| Crystal | Space group | System | Functional | Result |
|---|---|---|---|---|
| VO2(R) | - | +1.5% biaxial strain in the (110) plane | SevenNet-0 (machine-learned potential) | lowest zone-center optical phonon frequency (negative if imaginary) -138.8 cm^-1 |
| SnIn2MnO6 | R3 | at 300 K | r2SCAN+U | median heat-carrier MFP 88 nm; median velocity of the phonons responsible for heat conduction 3.0 km/s; median lifetime of heat-carrying phonons 22 ps |
| RuTa2 | P4/mmm | - | optB86b-vdW | density of electronic states g(E) within roughly 0.2 eV on either side of the Fermi level 0.850 states/eV per atom |
| Bi2ZnSn2 | I4/mmm | - | r2SCAN meta-GGA | E_form 0.34 eV/atom |
| C18H6Ca3O12 | R-3 | - | r2SCAN+rVV10 | energy above the hull (EAH) 171 meV/atom; atomization energy per atom 6.00 eV/atom; theoretical density 2.02 g/cc |
| Ga2CuAsTe2 | I-4m2 | - | DFT (PBEsol) | elastic constant C44 38.91 GPa; isotropic Poisson ratio (VRH) 0.287; polycrystalline longitudinal sound velocity 4.119 km/s; transverse wave speed c_T in a polycrystalline solid 2.251 km/s; Debye temperature (elastic) 254.3 K |
| PdLaGe | P-6m2 | - | r2SCAN meta-GGA | electron occupation of the 4s subshell per germanium atom 1.4; DOS-weighted average of E − E_F over occupied Ge 4s states -8.41 eV; electron occupation of the 4p subshell per germanium atom 2.9; DOS-weighted average of E − E_F over occupied Ge 4p states -2.21 eV |
| PdRuGe2Si2 | R-3m | - | DFT (PBEsol) | density of electronic states g(E) within roughly 0.2 eV on either side of the Fermi level 0.419 states/eV per atom |